Computed values

AgCaCl₃ (space group C2/m) (temperature: 300) was studied in PET-OMAD, anharmonic (SCPH), at 300 K (on a structure that the potential relaxed and DFT didn't), where its volume at 300 K from SCPH with a machine-learned potential equals 26.18 Å³/atom and its vibrational entropy at 300 K from SCPH with a machine-learning potential equals 202.0 J/(mol K).